With r2SCAN with HSE06 band edges, we obtain for Te vacancy in ScAlTeO6 [P-31c] (in the growth that favours it most) (remark: further charges may be stable) a formation energy E_f of the defect with charge -2 for a Fermi level at the top of the valence band of 15.16 eV, a formation energy E_f of the defect with charge -3 for a Fermi level at the top of the valence band of 18.19 eV, a formation energy E_f of the defect with charge -4 for a Fermi level at the top of the valence band of 21.16 eV, a formation energy E_f of the defect with charge -5 for a Fermi level at the top of the valence band of 24.62 eV and a formation energy E_f of the defect with charge -6 for a Fermi level at the top of the valence band of 28.28 eV.
With r2SCAN, we obtain for ZnCoCa2O6 [#12] a density of 4.622 g/cc, a mean NN distance of 1.953 Å, a unit-cell edge length a of 9.210 Å, a length of lattice vector b of 5.276 Å, a c lattice constant of 5.440 Å and an angle between the a and c axes of the conventional cell of 125.2 °.
Calculations on Pd8SeS [P-4] (-1.6% uniaxial strain along [100]) with r2SCAN yield a c lattice constant of 5.713 Å, a density of 10.42 g/cc, a mean NN distance of 2.400 Å, a shortest Se nearest-neighbour distance of 2.438 Å, a longest Se–neighbour distance in the first coordination sphere of 2.558 Å and an avg. transverse strain ε_T of 0.626 %.
With r2SCAN, we obtain for Bi24Sb2O41 [#16] a shear modulus G of 29 GPa and a modulus of elasticity of 75 GPa.